| compound | symmetry | theory | heat capacity C_v at 50 K [J/(mol K)] | heat capacity C_v at 100 K [J/(mol K)] | heat capacity C_v at 200 K [J/(mol K)] | heat capacity C_v at 298 K [J/(mol K)] | heat capacity C_v at 600 K [J/(mol K)] | heat capacity C_v at 1000 K [J/(mol K)] |
|---|---|---|---|---|---|---|---|---|
| CrEr3S6 | Pnnm, #58 | r²SCAN | 53 | 130 | 204 | 227 | 243 | 247 |
| Sc2SbTe | P63/mmc | r²SCAN+rVV10 | 32.4 | 67.6 | 89.6 | 94.8 | 98.4 | 99.2 |
| cristobalite-type BAsO4 | I-4, #82 | r²SCAN | 10.2 | 28.8 | 61.8 | 87.0 | 125.4 | 139.8 |
| CrTi2S6 | C2/m | r²SCAN+rVV10 | 30.6 | 98.1 | 174.6 | 199.8 | 217.8 | 222.3 |
| ZnCa2As2 | Cmc21, #36 | r²SCAN | 37.0 | 83.0 | 111.5 | 118.5 | 123.0 | 124.0 |
| CrScZnO4 | Imma, #74 | r²SCAN+U | 11.9 | 42.0 | 99.4 | 130.9 | 161.7 | 169.4 |
| AuGeSiP3 | Cm, #8 | r²SCAN | 34.2 | 67.2 | 111.0 | 129.0 | 144.0 | 147.6 |
| CrBeLa3S7 | P63, #173 | r²SCAN | 65 | 155 | 240 | 269 | 290 | 296 |
| β-CrPO4 | - | r²SCAN+U | 5.4 | 26.4 | 67.2 | 93.0 | 128.4 | 141.0 |
| MgMnSe2O8 | I-4m2, #119 | r²SCAN+U | 41 | 107 | 182 | 222 | 271 | 288 |
| lanthanum orthoferrite (FeLaO3) | - | r²SCAN+U | 16.5 | 45.0 | 84.0 | 102.0 | 118.0 | 122.0 |
| Bi2Se2S | R3m, #160 | r²SCAN+rVV10 | 59.0 | 96.5 | 116.0 | 120.5 | 123.5 | 124.5 |
| VCsS2 | C2/c, #15 | r²SCAN+rVV10 | 36.8 | 58.4 | 80.0 | 89.2 | 96.8 | 98.8 |
| CsP4N7 | Pnma | r²SCAN | 22 | 56 | 122 | 172 | 247 | 277 |
| RhTiSi | Pnma, #62 | r²SCAN | 11.7 | 34.8 | 58.2 | 66.3 | 72.6 | 74.1 |
| NiP2O7 | P21, #4 | r²SCAN+U | 15 | 50 | 112 | 154 | 212 | 234 |
| GaSr6N5 | P63/mcm, #193 | r²SCAN | 71 | 157 | 234 | 263 | 289 | 295 |
| Al4BaO7 | Pmn21, #31 | r²SCAN | 36 | 82 | 152 | 200 | 264 | 286 |
| ThIrGa | P-62m | r²SCAN | 36.0 | 59.7 | 70.5 | 72.9 | 74.4 | 74.7 |
| half-Heusler NiYSb | - | r²SCAN | 21.6 | 51.0 | 67.5 | 71.4 | 74.1 | 74.4 |
| CsAuTe | Pmma | r²SCAN+rVV10 | 52.5 | 66.3 | 72.3 | 73.8 | 74.4 | 74.7 |
| BaAg2Hg2O4 | P4/nbm | r²SCAN | 88.2 | 131.4 | 174.6 | 196.2 | 216.0 | 221.4 |
| CuYOTe | P4/nmm, #129 | r²SCAN | 34.4 | 60.4 | 82.0 | 90.4 | 97.2 | 98.8 |
| In3Pd2 | P-3m1, #164 | r²SCAN | 57.5 | 98.5 | 117.0 | 121.0 | 124.0 | 124.5 |